With PBEsol, we obtain for WIr2Ga (space group P4/mmm) a unit cell volume (4 atoms) of 57.07 Å³.
With r2SCAN, we obtain for Na3Ni2SbO6 (space group Fddd) a unit cell volume (Z = 8) of 1021 Å³.
Calculations on Ge2SiC (space group P-6m2) with r2SCAN+rVV10 yield a unit cell volume of 82.16 Å³ and a number of formula units Z of 1.
With PBEsol, we obtain for PtGaGe (space group F-43m, no. 216) a unit cell volume of 211.1 Å³ and a number of formula units Z of 4.
With r2SCAN, we obtain for NaLiCuSb (space group F-43m, no. 216) a unit cell volume (Z = 4) of 282.7 Å³.
With r2SCAN+D3, we obtain for Cs (space group Im-3m) a unit cell volume (2 atoms) of 239.6 Å³ and a volume per atom of 119.8 Å³.
With r2SCAN+rVV10, we obtain for LiCuO2 (space group Cmcm) a unit cell volume of 164.2 Å³, a number of atoms in the cell of 16 and a volume per atom of 10.26 Å³.
With r2SCAN+rVV10, we obtain for Lu2SnO4 (space group P21/c, no. 14) a unit cell volume of 394.2 Å³, a number of formula units Z of 4 and a volume per atom of 14.08 Å³.
With LDA, we obtain for Na2TaNbO6 (space group P4/mmm, no. 123) a unit cell volume of 120.2 Å³ and a number of formula units Z of 1.
Calculations on CoCrAs2 (space group Pmn21, no. 31) with SevenNet-0 (machine-learned potential) yield a unit cell volume of 116.3 Å³ and a number of atoms in the cell of 8.
With LDA, we obtain for Zr2Te5S (space group Pm, no. 6) a unit cell volume of 210.1 Å³ and a number of formula units Z of 1.
Calculations on ScAsO3 (space group R3m, no. 160) with HSE06 yield a unit cell volume (hexagonal axes, Z = 3) of 218.2 Å³ and a volume per atom of 14.55 Å³.
With MACE-MPA-0 (machine-learned potential), we obtain for HfSnO4 (space group P-4m2, no. 115) a unit cell volume of 69.04 Å³ and a number of atoms in the cell of 6.
With r2SCAN+rVV10, we obtain for PdIn32As7P24 (space group Cm, no. 8) a unit cell volume (Z = 2) of 3338 Å³.
With HISS, we obtain for Ba3SSe2 (space group Immm) a unit cell volume (Z = 2) of 421.3 Å³ and a volume per atom of 35.11 Å³.
Calculations on Ta2Mo4RuIr (space group Pmmm) with HSE06 yield a unit cell volume (8 atoms) of 125.1 Å³ and a volume per atom of 15.64 Å³.
Calculations on Cu2In2HfSnO8 (space group Imm2) with r2SCAN yield a unit cell volume of 359.6 Å³, a number of formula units Z of 2 and a volume per atom of 12.84 Å³.
Calculations on ScAlN2 (space group C2/m, no. 12) with PBEsol yield a unit cell volume of 157.6 Å³ and a number of formula units Z of 4.
With PBEsol, we obtain for SiSn (space group P-6m2, no. 187) a unit cell volume of 107.5 Å³ and a number of formula units Z of 2.
With r2SCAN+rVV10, we obtain for Lu4GaS3 (space group I4/mmm) a unit cell volume (16 atoms) of 325.1 Å³ and a volume per atom of 20.32 Å³.
With LDA, we obtain for Cd6SeSTe4 (space group P3, no. 143) a unit cell volume (12 atoms) of 365.5 Å³.
Calculations on Ti4GeN2 (space group Cmcm) with r2SCAN yield a unit cell volume of 346.0 Å³ and a number of formula units Z of 4.
Calculations on 1T-platinum disulfide with optB86b-vdW yield a unit cell volume of 54.78 Å³ and a number of atoms in the cell of 3.
Calculations on Ni2InBi (space group P4mm, no. 99) with optPBE-vdW yield a unit cell volume of 74.69 Å³ and a number of atoms in the cell of 4.